Compound	Symmetry	Functional	Remark	E_f [eV per atom]
Cs3CrF6	C2/m	r²SCAN+U	-	-3.10
MgZr6N	P-1	DFT-r2SCAN	-	-0.43
CaBi2Te4	R-3m	HSE06+D3	-	-0.70
Zn3CdIn2P2N8	P1	PET-MAD-S 1.6 (machine-learned potential)	-	-0.41
RhPt2Au	P4mm	DFT-r2SCAN	-	0.05
SrPbMg2O2S2	P3m1	DFT (LDA)	doubtful: it includes the strain energy of another functional's geometry	-1.95
Er3NiAl3Ge2	P-62m	DFT-r2SCAN	-	-0.82
LiSnAs	R-3m	r²SCAN+rVV10	-	-0.43
Sc2AsS	P6_3/mmc	DFT-r2SCAN	-	-1.84
ordered Mg0.2Cd0.8Se	R3m	TM	doubtful: it includes the strain energy of another functional's geometry	-0.66
ZrTiC	Pmmn	DFT-r2SCAN	-	-0.74
YAcBi2O6	R3	DFT-r2SCAN	-	-2.46